fluorite-type PtAl2 in Fm-3m, Zn substituting for Al, 1 in 16 | BEEF-vdW | N(E) within ~0.4 eV of EF: 0.400 states/eV per atom
CoAl3 in P-3m1, neutral Al vacancy (12-fold site), 36-atom cell | r2SCAN | N(E) within ~0.4 eV of EF: 0.496 states/eV per atom | near-EF spin polarization: -27.84 % | largest local spin magnetic moment μ_spin: 1.087 μ_B
Ba2 Ir1 O4 in I4/mmm, no. 139, Te substitutional on Ir, 1 in 5 | r²SCAN+SOC | N(E) within ~0.4 eV of EF: 0.361 states/eV per atom
ordered TiS0.5Se1.25Te0.25 in P3m1, no. 156 | optPBE-vdW | N(E) within ~0.4 eV of EF: 0.434 states/eV per atom
Cr1 Ir1 Pt2 in P4/mmm, no. 123, neutral C at an interstitial site, 32-atom cell | PBEsol | N(E) within ~0.4 eV of EF: 0.987 states/eV per atom | near-EF spin polarization: 49.58 % | cell spin magnetic moment: 17.62 μ_B | largest local spin magnetic moment μ_spin: 2.376 μ_B
Ag3 Ba2 Sn3 Sr1 Y3 in Imm2, no. 44, +2% biaxial strain in the (100) plane | r2SCAN | N(E) within ~0.4 eV of EF: 0.518 states/eV per atom | energy relative to the unstrained structure: 4.453 meV/atom | average in-plane stress (tensile positive): 1.199 GPa